Simulation summary

compound  space group  functional  result
CsLiHgTe2  I-4m2  PET-MAD-S 1.6 (machine-learned potential)  cell volume V (Z = 2) 342.3 Å³
GaIn5As6  Cm, #8  TPSS  volume of the unit cell (Z = 2) 676.8 Å³
SnInPdMg  P3m1, #156  GGA-PBEsol  unit cell volume 90.10 Å³; number of formula units Z 1; volume per atom 22.52 Å³
ReTi2  P-3m1, #164  LDA  cell volume (Z = 1) 44.35 Å³
PbCr4S8  F-43m  r²SCAN  unit cell volume 1070 Å³; number of atoms in the cell 52
V2NSb  P63/mmc  HISS+SOC  unit-cell volume 106.3 Å³; number of atoms in the cell 8
hcp K  P63/mmc  GGA-PBEsol  unit-cell volume (2 atoms) 141.9 Å³
AlBO3  Pna2_1, #33  r²SCAN  volume of the unit cell 308.4 Å³; number of formula units Z 8; volume per atom 7.710 Å³
Co2YB2  I4/mmm, #139  GGA-PBE  volume of the unit cell (10 atoms) 118.5 Å³
Mg2SnO4  Pbam  GGA-PBE  unit-cell volume (Z = 2) 161.1 Å³
Ta4PdS2  I4/mmm  r2SCAN+rVV10  unit cell volume 228.8 Å³; number of atoms in the cell 14
Zn3Ni4Mn5O16  P-4m2, #115  PBE+U  unit-cell volume (Z = 1) 303.5 Å³
HgW8  I4/mmm, #139  GGA-PBEsol  unit cell volume (Z = 2) 290.4 Å³
RuLa2Ba  Pmmn, #59  GGA-PBEsol  volume of the unit cell 286.7 Å³; number of atoms in the cell 8; volume per atom 35.84 Å³
Rb4MgO3  P-1  r2SCAN+rVV10  volume of the unit cell (16 atoms) 350.4 Å³; volume per atom 21.90 Å³
PdW3B3  Cmcm, #63  r²SCAN  cell volume V 309.1 Å³; number of atoms in the cell 28
Bi5InSr2  I4/mmm, #139  PET-OMat-S (machine-learned potential)  unit cell volume (16 atoms) 516.6 Å³; volume per atom 32.29 Å³
high-temperature LaBO3  -  r2SCAN+rVV10  volume of the unit cell (Z = 2) 126.8 Å³
NpBr3  P6_3/m, #176  HISS  unit-cell volume 242.8 Å³; number of atoms in the cell 8
RbOCN  P4/nmm  r²SCAN  unit cell volume 151.0 Å³; number of formula units Z 2; volume per atom 18.88 Å³
HgMgBi  P4/nmm  r²SCAN  volume of the conventional unit cell 157.8 Å³; number of atoms in the cell 6; volume per atom 26.30 Å³
Rh2MgCaN2  Fmmm, #69  HISS  conventional cell volume (Z = 8) 686.7 Å³; volume per atom 14.31 Å³
alpha-NaFeO2-type BiKS2  -  GGA-PBE  volume of the unit cell (hexagonal axes) 334.5 Å³; number of formula units Z 3
CuPt-ordered GaInSb2  R3m, #160  PET-OMat-S+D3(BJ) (machine-learned potential)  cell volume V (hexagonal axes) 383.3 Å³; number of formula units Z 3; volume per atom 31.94 Å³